## quaternary Heusler MnRhCoSn
r2SCAN meta-GGA results
enthalpy of formation: -0.39 eV/atom

## CaMnGeO4 in Pnma
r2SCAN+U results
thermal-conductivity-weighted median phonon mean free path Λ_50 at room temperature (Boltzmann transport, r2SCAN with Hubbard U): 44.3 nm
Γ_4ph/Γ_total of heat-carrying phonons at room temperature (r2SCAN+U, BTE): 5.1 %